Task: estimate the r2SCAN with HSE06 band edges result for Er incorporated on the Zn sublattice in Zn2Ge2AsP3 in C2.
Answer: non-4f unpaired-electron count for net charge +1 0.00, non-4f unpaired-electron count for net charge 0 1 and non-4f unpaired-electron count for net charge -1 0.00